Calculated properties

Calculations on triclinic LiAgIn₂Se₃S in P1, triclinic with DFT-LDA (remark: doubtful: it includes the strain energy of another functional's geometry) yield a LiAgIn₂S₄–LiAgIn₂Se₄ mixing energy (I-4 endmembers as reference) of 1.284 meV atom⁻¹.

With DFT (r2SCAN), we obtain for monoclinic Mg₂CuAuAs₂ (magnesium copper gold arsenide) in Pm, monoclinic an As 4p electron count per atom (filled states) of 4.4 and a mean energy of the filled arsenic 4p states measured from the Fermi level of -3.98 eV.

With r2SCAN+rVV10, we obtain for cubic BaSrScRuO₆ in F-43m, cubic (remark: not the ground state) a net magnetic moment μ of 0.30 μ_B/atom.

With r2SCAN+rVV10, we obtain for trigonal Al₅WO₉ (aluminum tungsten oxide) in P-3, trigonal (partner: Ni(111)) a work of adhesion to Ni(111) (r2SCAN+rVV10) of 1.66 J/m^2.

Calculations on cubic Cs₂LiTlBr₆ (cesium lithium thallium bromide) in Fm-3m, cubic with r2SCAN+rVV10 yield a highest Br NQR frequency of 116 MHz.

Calculations on Co5PtS8 in F-43m (at 300 K) with DFT (r2SCAN) (remark: metallic, and in good metals electrons carry most of the heat; the lattice part leaves out scattering by electrons, so may be too high) yield a phonon thermal conductivity (κph) of 11 W/m·K, a kL (no isotope scattering) of 11 W/m·K, a lattice thermal conductivity κL for 100 nm grains of 5.5 W/m·K, a lattice thermal diffusivity of 4.4 mm²/s, a CV of 2.38 MJ/(m³ K) and an anharmonic linewidth/frequency (heat-capacity-weighted, %) of 0.66.

With r2SCAN+rVV10, we obtain for triclinic C₁₅H₁₂AgN₃O₃S in P-1, triclinic a CBM effective mass of 7.80 m_0.

Calculations on SrAu4In in F-43m with DFT (r2SCAN) yield a DOS(EF) of 0.56 per eV per atom.

With r2SCAN+rVV10, we obtain for a film of orthorhombic TiGe₂(010) on orthorhombic SrCaSi(100) (remark: this method failed a lab check: work of separation) an ideal work of separation of 1.52 J/m^2.

With DFT (PBEsol), we obtain for tetragonal Li₂NaTaS₄ (lithium sodium tantalum sulfide) in P-42m, tetragonal (+4.5% (001) biaxial strain, out-of-plane dimension fixed) a lowest optical phonon frequency at Γ (imaginary shown as negative) of 64.63 cm⁻¹, a mean clamped-ion dielectric constant of 2.604, an isotropically averaged refractive index n(λ → ∞) of 1.614 and a ne − no of -0.081.

With r2SCAN+rVV10 with HSE06 band edges, we obtain for Mg vacancy in MgCd4Te5 in R3m a zero-phonon transition energy for electron capture by the q = -1 defect of 0.98 eV, a Franck-Condon shift dFC for capture of an electron by a center of charge -1 of 0.44 eV, a mean phonon energy ħω for electron capture at q = -1 of 19 meV, a HR factor S, lower limit (e⁻ capture, charge state -1) of 22.9, a classical barrier for electron capture by multiphonon emission at a center of charge -1 of 0.16 eV and a peak emission energy Eem for electron capture at charge -1 (if radiative) of 0.54 eV.

With DFT (PBEsol), we obtain for Ti2NbN4 in Cmmm a bulk modulus B of 219 GPa.